First-principles data

Within DFT (LDA), ZnGa₂SnO₆ [R3, #146] (remark: doubtful) is found to have a hole conductivity effective mass (directional harmonic mean) of 2.034 m0.
Within DFT (LDA), Ca₂Al₇GaO₁₄ [P1, #1] (remark: doubtful) is found to have a hole conductivity effective mass (directional harmonic mean) of 1.640 m0.
BaSrPb₂Se₄ [P2/m, #10] was studied in DFT (LDA), where its hole conductivity effective mass (directional harmonic mean) equals 0.291 m0.
KAlO₂ [P6₃/mmc, #194] was studied in DFT (LDA), where its hole conductivity effective mass (directional harmonic mean) equals 1.964 m0.
Sc₄In₃N₇ [I4/mmm, #139] (ε_biax = -0.5% in the (001) plane) was studied in DFT-r2SCAN, where its hole conductivity effective mass (directional harmonic mean) equals 0.498 m0, its E_strain equals 0.803 meV atom⁻¹ and its mean in-plane stress (negative in compression) equals -1.896 GPa.
HgMg₄S₂Te₃ [R3m, #160] was studied in DFT-PBEsol, where its hole conductivity effective mass (directional harmonic mean) equals 0.193 m0.
CH₃GeNO [Pnma, #62] (at a pressure of 6 GPa) was studied in r2SCAN+D3(BJ) (remark: doubtful), where its hole conductivity effective mass (directional harmonic mean) equals 1.819 m0.
Within DFT (LDA), HgPb₃Se₂Te₂ [R3m, #160] (remark: doubtful) is found to have a hole conductivity effective mass (directional harmonic mean) of 0.446 m0.